Computed values

Calculations on LiCu5F12 (Cmmm) with r²SCAN yield an energy above hull of 17 meV/atom, a cohesive energy of 3.70 eV/atom, a states at Fermi level of 0.29 per eV per atom, an unenhanced Sommerfeld coefficient of 12.2 mJ/(mol K²) and a density of 4.57 g/cm³.
Calculations on tetragonal CaPr2YZn2 (P4/mmm) (element: Ca) with PBEsol, harmonic yield a ratio of the lowest phonon gap's upper edge to its lower (1 if there is no gap) by PBEsol of 1, a zero-point energy by PBEsol of 19.5 meV per atom, a vibrational entropy at 298 K by PBEsol of 265.8 J/(mol K), a mean frequency of Ca's vibrations by PBEsol of 128 cm⁻¹, a mean force constant of Ca by PBEsol of 41 N/m and a root-mean-square displacement of Ca along one axis at 0 K by PBEsol of 0.0603 Å.
With PBEsol+DMFT, we obtain for NiPt2Cu3 (Pmmm) an electronic heat capacity coefficient γ of 24.348 mJ/(mol K²).
Calculations on triclinic CuAl3Se5 (P1) with r²SCAN yield a vibrational entropy (50 K) of 36.0 J/(mol K), a vibrational entropy (100 K) of 102.6 J/(mol K), a vibrational entropy (200 K) of 211.5 J/(mol K), a vibrational entropy (298 K) of 288.9 J/(mol K), a vibrational entropy (600 K) of 437.4 J/(mol K) and a vibrational entropy (1000 K) of 550.8 J/(mol K).